First-principles data

Within MACE-MPA-0 (machine-learned potential), CdPb$_{3}$Se$_{6}$Sn$_{2}$ (space group #38) is found to have a conventional cell volume of 684.2 Å³ and a number of formula units Z of 2.
Within r²SCAN, Ni3RuSi4 (space group Pm) is found to have a conventional cell volume (Z = 1) of 98.56 Å³ and a volume per atom of 12.32 Å³.
Hg$_{2}$Pb$_{2}$RaTh (space group #187) was studied in GGA-PBEsol, where its conventional cell volume equals 191.2 Å³ and its number of atoms in the cell equals 6.
Within r²SCAN, ordered Cd$_{0.8}$Zn$_{0.2}$S (space group #36) is found to have a conventional cell volume (40 atoms) of 963.6 Å³.
Within r²SCAN, H$_{7}$Si$_{14}$C$_{14}$O$_{3}$ (space group #148) is found to have a conventional cell volume (hexagonal axes, 228 atoms) of 2321 Å³ and a volume per atom of 10.18 Å³.
Within DFT-LDA, ordered AlSe$_{0.5}$S$_{0.5}$ (space group #156) is found to have a conventional cell volume of 179.3 Å³, a number of atoms in the cell of 8 and a volume per atom of 22.42 Å³.
Within HISS, Y2Co2In (space group Immm) (remark: doubtful: the cell isn't fully relaxed) is found to have a conventional cell volume of 215.7 Å³, a number of formula units Z of 2 and a volume per atom of 21.57 Å³.
GeI$_{2}$Sb (space group #166) was studied in r2SCAN+rVV10, where its conventional cell volume (hexagonal axes) equals 1678 Å³ and its number of formula units Z equals 12.
Within SevenNet-l3i5 (machine-learned potential), AuBaGeSn$_{2}$ (space group #107) is found to have a conventional cell volume (10 atoms) of 273.3 Å³.
Within PBEsol+SOC, ClNa is found to have a conventional cell volume (8 atoms) of 176.0 Å³ and a volume per atom of 22.00 Å³.
Within PET-MAD-S 1.6 (machine-learned potential), In2AlSb3 (space group P3m1) is found to have a conventional cell volume of 397.1 Å³ and a number of atoms in the cell of 12.
B$_{2}$BaNi$_{2}$O$_{6}$ (space group #140) was studied in PBE+U, where its conventional cell volume (44 atoms) equals 621.3 Å³ and its volume per atom equals 14.12 Å³.
Within r2SCAN+rVV10, Mg$_{3}$MoO$_{6}$ (space group #146) is found to have a conventional cell volume (hexagonal axes) of 310.2 Å³, a number of formula units Z of 3 and a volume per atom of 10.34 Å³.
O$_{3}$TaZn (space group #221) was studied in vdW-DF, where its conventional cell volume (5 atoms) equals 64.61 Å³ and its volume per atom equals 12.92 Å³.
As$_{3}$Cu$_{4}$PZn$_{4}$ (space group #107) was studied in HISS, where its conventional cell volume equals 364.9 Å³ and its number of formula units Z equals 2.
Within rVV10, CuMnO2F2 (space group Cmmm) (remark: doubtful) is found to have a conventional cell volume of 138.8 Å³ and a number of formula units Z of 2.